Simulation summary

Within DFT (r2SCAN), LiY2AlSi2 (P-62m, No. 189) is found to have a cell volume V of 357.5 Å³, a number of formula units Z of 3 and a volume per atom of 19.86 Å³.

SnWS2Se2 (Cm, No. 8) was studied in rVV10, where its cell volume V equals 289.3 Å³ and its number of atoms in the cell equals 12.

Within DFT (r2SCAN), Zr5C4N (R-3m, No. 166) is found to have a cell volume V (hexagonal axes) of 387.0 Å³, a number of atoms in the cell of 30 and a volume per atom of 12.90 Å³.

Within DFT (PBEsol), Mg2Cd2SeTe3 (C2, No. 5) is found to have a cell volume V of 511.3 Å³ and a number of formula units Z of 2.

Within DFT (PBEsol), PtPdSi2 (P21/m, No. 11) is found to have a cell volume V (Z = 2) of 117.8 Å³.

ZnHfN2 (P3m1) was studied in DFT (r2SCAN), where its cell volume V equals 48.20 Å³ and its number of formula units Z equals 1.

Within rev-vdW-DF2, tistarite (Ti2O3) is found to have a cell volume V (hexagonal axes, Z = 6) of 310.5 Å³.

Within DFT (r2SCAN), BaNpTcO6 (P312) is found to have a cell volume V (Z = 1) of 148.0 Å³.

BeAg2PbSe4 (I-4, No. 82) was studied in DFT (PBEsol), where its cell volume V equals 392.4 Å³, its number of atoms in the cell equals 16 and its volume per atom equals 24.52 Å³.

Within r²SCAN+rVV10, Na2HgTe (Fm-3m) is found to have a cell volume V of 427.2 Å³ and a number of formula units Z of 4.

ScInGa2N4 (C2/m) was studied in PET-OMat-S+D3(BJ) (machine-learned potential), where its cell volume V equals 172.2 Å³ and its number of atoms in the cell equals 16.

Ni2GaAl2 (P3m1, No. 156) was studied in MACE-MPA-0 (machine-learned potential), where its cell volume V (5 atoms) equals 69.51 Å³ and its volume per atom equals 13.90 Å³.